Calculated properties

crystal  symmetry  observed  method  density [g/cm3]  ΔE vs. competing phases [meV/atom]  cohesive energy [eV atom⁻¹]
zircon-type calcium chromate  -  density 3.12 g/cm³  DFT-PBE  3.06  -165  5.49
monoclinic LiCuO2  C2/m  -  r2SCAN+rVV10  4.66  30  4.15